Calculated properties

hexagonal TaSi2, dilute Ge impurity
functional: r²SCAN
heat of solution of Ge: 0.29 eV
heat of solution of Ge at saturation: 0.29 eV
change of volume by one atom of Ge: 2.3 Å³